Calculated properties

r2SCAN meta-GGA predicts that BiMgO3 (space group P2_1/c) has a density of 7.30 g/cm³, an energy relative to the most stable decomposition products of 117 meV atom⁻¹ and an atomization energy per atom of 4.24 eV/atom.

r2SCAN meta-GGA gives VMo3 (space group Fm-3m) a density of 9.38 g/cm³, an energy relative to the most stable decomposition products of 3 meV atom⁻¹, an atomization energy per atom of 5.49 eV/atom and a density of states at the Fermi level of 0.50 per eV per atom.

r2SCAN meta-GGA predicts that Sc3HfN4 (space group Cmmm) has a density of 6.73 g/cm³, an energy relative to the most stable decomposition products of -4 meV atom⁻¹, an atomization energy per atom of 6.88 eV/atom and a density of states at the Fermi level of 0.15 per eV per atom.

r²SCAN+U predicts that NaLa2SbO6 (space group P2_1/c) has a density of 6.21 g/cm³ and an energy relative to the most stable decomposition products of -17 meV atom⁻¹.

r2SCAN meta-GGA predicts that Ge3SiO8 (space group P32) has a density of 3.88 g/cm³, an energy relative to the most stable decomposition products of 49 meV atom⁻¹ and an atomization energy per atom of 5.32 eV/atom.

r²SCAN+U predicts that Mg8VO9 (space group P-3m1) has a density of 3.83 g/cm³ and an energy relative to the most stable decomposition products of 0 meV atom⁻¹.

r2SCAN meta-GGA gives TaV3B4 (space group Cm) a density of 8.127 g/cm³, an average nearest-neighbor distance of 2.035 Å, a lattice parameter a of 6.222 Å, a unit-cell parameter b of 6.027 Å, a length of lattice vector c of 4.393 Å and a conventional unit-cell parameter β of 110.7 degrees.

r2SCAN meta-GGA predicts that Ba3Cr2S6 (space group I4/mmm) has a density of 4.218 g/cm³, an average nearest-neighbor distance of 2.569 Å, a lattice parameter a of 4.723 Å, a length of lattice vector c of 25.00 Å and an avg. NN distance at the Cr site (5 neighbors) of 2.383 Å.

r²SCAN+rVV10 predicts that MgCd2Se3 (space group Cmc2_1) has a density of 4.88 g/cm³, an energy relative to the most stable decomposition products of 8 meV atom⁻¹ and an atomization energy per atom of 3.06 eV/atom.

r²SCAN+rVV10 predicts that ZnGa2 (space group Fddd) has a density of 6.83 g/cm³, an energy relative to the most stable decomposition products of 86 meV atom⁻¹, an atomization energy per atom of 2.50 eV/atom and a density of states at the Fermi level of 0.30 per eV per atom.

r2SCAN meta-GGA gives WP (space group I41md) a density of 12.09 g/cm³, an atomization energy per atom of 5.94 eV/atom and a density of states at the Fermi level of 0.469 per eV per atom. Measurements on WP (MnP-type, Pnma) find a density of 12.3 g/cm³.

r2SCAN meta-GGA gives TaPdPt2 (space group Pmmn) a density of 18.23 g/cm³, an energy relative to the most stable decomposition products of -34 meV atom⁻¹, an atomization energy per atom of 6.58 eV/atom and a density of states at the Fermi level of 0.41 per eV per atom.

r²SCAN+rVV10 predicts that NH4In(HPO3)2 (space group P63mc) has a density of 2.90 g/cm³.

r2SCAN meta-GGA predicts that KGdZnTe3 (space group Cmcm) has a density of 5.24 g/cm³, an energy relative to the most stable decomposition products of 16 meV atom⁻¹ and an atomization energy per atom of 3.47 eV/atom.

r²SCAN+rVV10 predicts that amorphous Ta37Si35Zr28 oxide (remark: a learned potential made the glass) has a density of 4.998 g/cm³, a Young's modulus E of 77.245 GPa, an average cation coordination of 5.057, an average bond length of 1.903 Å and a formation energy relative to the pure elements of -3.134 eV/atom.

r²SCAN+rVV10 predicts that TlAl3As4 (space group I-42m) has a density of 5.01 g/cm³, an energy relative to the most stable decomposition products of 37 meV atom⁻¹ and an atomization energy per atom of 3.65 eV/atom.